First-principles data

r²SCAN+rVV10 predicts that Bi<sub>2</sub>Ca<sub>4</sub>Sb (I-42d) has a mean interband ε2 from 800 to 2500 nm of 12.
r2SCAN meta-GGA predicts that InRu<sub>2</sub>Y<sub>2</sub> (Immm) has a mean interband ε2 from 800 to 2500 nm of 31.
r2SCAN meta-GGA gives Rh<sub>5</sub>Y<sub>2</sub>Sb<sub>2</sub> (P4/mmm) a mean interband ε2 from 800 to 2500 nm of 42.
r2SCAN meta-GGA gives LaMg2GeSi (I4mm) a mean interband ε2 from 800 to 2500 nm of 18.
r2SCAN meta-GGA gives AgPd<sub>4</sub>Mg<sub>3</sub> (R-3m) a mean interband ε2 from 800 to 2500 nm of 25.
r2SCAN meta-GGA predicts that RhZrHf (P4/mmm) has a mean interband ε2 from 800 to 2500 nm of 36.
r2SCAN meta-GGA gives PtNi<sub>2</sub>Si<sub>2</sub> (P4/mbm) a mean interband ε2 from 800 to 2500 nm of 28.
r2SCAN meta-GGA predicts that Ga<sub>2</sub>Cu<sub>2</sub>Y<sub>2</sub>La (R-3m) has a mean interband ε2 from 800 to 2500 nm of 28.
r2SCAN meta-GGA gives InAu<sub>3</sub>Ag<sub>2</sub> (Cmmm) a mean interband ε2 from 800 to 2500 nm of 25.
r2SCAN meta-GGA predicts that SnGaSc<sub>2</sub> (P2<sub>1</sub>/m) has a mean interband ε2 from 800 to 2500 nm of 22.
r2SCAN meta-GGA gives CoThSi<sub>3</sub> (I4mm) a mean interband ε2 from 800 to 2500 nm of 31.
r2SCAN meta-GGA gives Ag<sub>3</sub>CuY<sub>2</sub> (P4mm) a mean interband ε2 from 800 to 2500 nm of 15.
r²SCAN+rVV10 gives BiZr<sub>2</sub>Ca<sub>2</sub>Sb (P4mm) a mean interband ε2 from 800 to 2500 nm of 10.
r2SCAN meta-GGA gives GaAu<sub>2</sub>Ag<sub>4</sub> (Cmmm) a mean interband ε2 from 800 to 2500 nm of 45.
r2SCAN meta-GGA predicts that RuNi<sub>2</sub>ScC (P4/mmm) has a mean interband ε2 from 800 to 2500 nm of 20.
r2SCAN meta-GGA predicts that AgNi<sub>3</sub>Hf<sub>2</sub> (P4mm) has a mean interband ε2 from 800 to 2500 nm of 19.
r2SCAN meta-GGA gives AgPd<sub>6</sub>Sc (P4/mmm) a mean interband ε2 from 800 to 2500 nm of 36.
r2SCAN meta-GGA gives Pd<sub>12</sub>Hf<sub>3</sub>Mg (P4/mmm) a mean interband ε2 from 800 to 2500 nm of 13.
r2SCAN meta-GGA predicts that YScAl3Si2 (Cm) has a mean interband ε2 from 800 to 2500 nm of 33.
r2SCAN meta-GGA gives Ga<sub>3</sub>Nb<sub>2</sub> (Fdd2) a mean interband ε2 from 800 to 2500 nm of 33.
r2SCAN meta-GGA predicts that AlNi<sub>3</sub>Y<sub>2</sub>Ge<sub>4</sub> (P-4m2) has a mean interband ε2 from 800 to 2500 nm of 24.
r2SCAN meta-GGA predicts that Rh<sub>2</sub>TaTi (P4/mmm) has a mean interband ε2 from 800 to 2500 nm of 30.